Within r2SCAN, BiPtAlO6 (P-31c) is found to have an isochoric heat capacity (50 K) of 20.7 J/(mol K), an isochoric heat capacity (100 K) of 58.5 J/(mol K), an isochoric heat capacity (200 K) of 123.3 J/(mol K), an isochoric heat capacity (298 K) of 162.9 J/(mol K), an isochoric heat capacity (600 K) of 205.2 J/(mol K) and an isochoric heat capacity (1000 K) of 216.9 J/(mol K).
Na2Dy2B2TeO10 (P21/c) was studied in r2SCAN, where its isochoric heat capacity (50 K) equals 49 J/(mol K), its isochoric heat capacity (100 K) equals 131 J/(mol K), its isochoric heat capacity (200 K) equals 238 J/(mol K), its isochoric heat capacity (298 K) equals 298 J/(mol K), its isochoric heat capacity (600 K) equals 376 J/(mol K) and its isochoric heat capacity (1000 K) equals 403 J/(mol K).
Ba2MnZn2As2O2 (I4/mmm) was studied in r2SCAN, where its isochoric heat capacity (50 K) equals 70.2 J/(mol K), its isochoric heat capacity (100 K) equals 143.1 J/(mol K), its isochoric heat capacity (200 K) equals 194.4 J/(mol K), its isochoric heat capacity (298 K) equals 209.7 J/(mol K), its isochoric heat capacity (600 K) equals 220.5 J/(mol K) and its isochoric heat capacity (1000 K) equals 223.2 J/(mol K).
tetragonal YSi2 was studied in r2SCAN, where its isochoric heat capacity (50 K) equals 16.8 J/(mol K), its isochoric heat capacity (100 K) equals 39.6 J/(mol K), its isochoric heat capacity (200 K) equals 60.3 J/(mol K), its isochoric heat capacity (298 K) equals 67.2 J/(mol K), its isochoric heat capacity (600 K) equals 72.9 J/(mol K) and its isochoric heat capacity (1000 K) equals 74.1 J/(mol K).
Within r2SCAN+rVV10, In2GeSe (I-42d) is found to have an isochoric heat capacity (50 K) of 42.0 J/(mol K), an isochoric heat capacity (100 K) of 72.0 J/(mol K), an isochoric heat capacity (200 K) of 90.8 J/(mol K), an isochoric heat capacity (298 K) of 95.6 J/(mol K), an isochoric heat capacity (600 K) of 98.8 J/(mol K) and an isochoric heat capacity (1000 K) of 99.2 J/(mol K).
Within r2SCAN+U, Al2VO5 (Cmcm) is found to have an isochoric heat capacity (50 K) of 8.8 J/(mol K), an isochoric heat capacity (100 K) of 37.6 J/(mol K), an isochoric heat capacity (200 K) of 96.8 J/(mol K), an isochoric heat capacity (298 K) of 135.2 J/(mol K), an isochoric heat capacity (600 K) of 178.4 J/(mol K) and an isochoric heat capacity (1000 K) of 191.2 J/(mol K).
Within r2SCAN, Al2CO (R-3m) is found to have an isochoric heat capacity (50 K) of 2.0 J/(mol K), an isochoric heat capacity (100 K) of 15.2 J/(mol K), an isochoric heat capacity (200 K) of 46.0 J/(mol K), an isochoric heat capacity (298 K) of 65.6 J/(mol K), an isochoric heat capacity (600 K) of 88.4 J/(mol K) and an isochoric heat capacity (1000 K) of 95.2 J/(mol K).
Li2WO4-IV (C2/c) was studied in r2SCAN, where its isochoric heat capacity (50 K) equals 16.1 J/(mol K), its isochoric heat capacity (100 K) equals 46.2 J/(mol K), its isochoric heat capacity (200 K) equals 98.7 J/(mol K), its isochoric heat capacity (298 K) equals 127.4 J/(mol K), its isochoric heat capacity (600 K) equals 158.9 J/(mol K) and its isochoric heat capacity (1000 K) equals 168.7 J/(mol K).